Calculated properties

Cr4YC4 in I4/m was studied in r2SCAN meta-GGA, where its Cr local moment equals 0.86 μ_B and its C local moment equals -0.12 μ_B.

InBeRbBr4 in P21/m was studied in r2SCAN + SOC, where its r²SCAN bandgap including SOC equals 3.81 eV.

Within r2SCAN meta-GGA, Ag2TeF6 in P42/mnm is found to have a rate of change of the band gap with pressure of -39.4 meV/GPa, a computed ∂E_g/∂(ln V) of 1.76 eV and a bulk modulus −V(∂P/∂V) of 44.7 GPa.

Within r2SCAN+D3(BJ), Pt2SnSe6 in C2/m (+0.5% [010] uniaxial strain) is found to have an a of 11.78 Å, a cell parameter along the b axis of 3.765 Å, a cell length c of 10.34 Å, a crystal density of 7.749 g cm⁻³, an average distance from each atom to its closest neighbor of 2.529 Å and a minimum first-shell distance around Pt of 2.501 Å.

Within r2SCAN+U+rVV10, NiAgCs2Cl6 in I4/mmm is found to have an electric field gradient V_zz at Cs of 0.57 ×10²¹ V/m², an electric field gradient asymmetry η at the cesium nucleus of 0.00, a magnitude of the Cs quadrupole coupling constant of 0.047 MHz, a highest ν_NQR(Cs) of 0.010 MHz, an electric field gradient V_zz at Ag of -4.49 ×10²¹ V/m² and an electric field gradient asymmetry η at the silver nucleus of 0.00.

Within r2SCAN meta-GGA, RaSr3Zr4O12 in Amm2 is found to have a cell volume per atom of 14.3 Å^3/atom.

WHg2O4 in C2/c was studied in r2SCAN meta-GGA, where its distance to the convex hull equals 0.0 meV/atom, its cohesion energy equals 4.39 eV/atom, its crystal density equals 9.39 g cm⁻³ and its E_form (SOC) equals -1.483 eV/atom. Experiment gives WHg2O4 (phase not stated) a formation enthalpy of -958 kJ/mol, or -1.42 eV/atom (298 K).

Within PET-OMAD-S (machine-learned potential), Ga2MgSiN4 in I-42m is found to have a cell volume per atom of 11.0 Å^3/atom.